{"formula": "Ti2MoGe2", "sg": "P4/mbm", "xc": "PBEsol+DMFT at 600 K with a fixed double counting", "magnetic ions' share of the states at the poorer edge of the gap by DMFT, taken as 0 if there is no gap or a wide band sets it [%]": 0.00, "electronic heat capacity coefficient by DMFT [mJ/(mol K²)]": 4.65}
{"formula": "Ta3VMn8", "sg": "P3m1", "case": "double counting: fixed, bands: pbesol, kelvin: 600", "xc": "PBEsol+DMFT at 600 K with a fixed double counting", "magnetic ions' share of the states at the poorer edge of the gap by DMFT, taken as 0 if there is no gap or a wide band sets it [%]": 0.00, "electronic heat capacity coefficient by DMFT [mJ/(mol K²)]": 106}
{"formula": "Li2Co", "sg": "R-3m", "xc": "PBEsol+DMFT at 600 K with a fixed double counting", "magnetic ions' share of the states at the poorer edge of the gap by DMFT, taken as 0 if there is no gap or a wide band sets it [%]": 0.00, "electronic heat capacity coefficient by DMFT [mJ/(mol K²)]": 25.8}
{"formula": "Ni2Pt3", "sg": "I4/mmm", "case": "double counting: fixed, bands: pbesol, kelvin: 600", "xc": "PBEsol+DMFT at 600 K with a fixed double counting", "magnetic ions' share of the states at the poorer edge of the gap by DMFT, taken as 0 if there is no gap or a wide band sets it [%]": 0.00, "electronic heat capacity coefficient by DMFT [mJ/(mol K²)]": 33.5}